| Compound | Space group | Functional | Absorption cross section per particle volume (C_abs/V) for a small sphere immersed in water, 400 to 700 nm [μm²/μm³] | Absorption cross section per particle volume (C_abs/V) for a small sphere immersed in water, 700 to 1350 nm [μm²/μm³] |
|---|---|---|---|---|
| Pt2AgGa2 | P4/mbm, No. 127 | r2SCAN meta-GGA | 15 | 6.2 |